compound  space group  method  result
HgBe4Te5  #82  DFT-PBEsol  unit-cell volume (20 atoms) 481.9 Å³
CaZr(BO3)2  #148  DFT-r2SCAN  unit cell volume (hexagonal axes) 340.5 Å³; number of formula units Z 3; volume per atom 11.35 Å³